Within r2SCAN meta-GGA, CrB-type CaSi is found to have a C44 of 39.5 GPa, a C55 of 54.4 GPa and a C66 of 36.2 GPa.
triclinic C26H22N6 [P-1] was studied in r2SCAN+rVV10, where its C44 equals 9.4 GPa, its C55 equals 8.5 GPa, its C66 equals 11.8 GPa, its C14 equals 2.7 GPa, its C15 equals -0.9 GPa and its C16 equals -3.1 GPa.
Within r2SCAN meta-GGA, monoclinic MgZn3O4 [Cm] is found to have a C44 of 42.6 GPa, a C55 of 46.6 GPa, a C66 of 41.6 GPa, a C15 of 2.3 GPa, a C25 of -5.6 GPa and a C35 of -3.8 GPa.
Within r2SCAN+rVV10, tetragonal CuIn2AsTe2 [I-4m2] is found to have a C11 of 92.0 GPa, a C12 of 26.8 GPa, a C13 of 44.7 GPa, a C33 of 75.4 GPa, a C44 of 32.1 GPa and a C66 of 14.7 GPa.